1. Mg₂MoRh₃ [No. 123]: r2SCAN density of states at the Fermi level 0.66 per eV per atom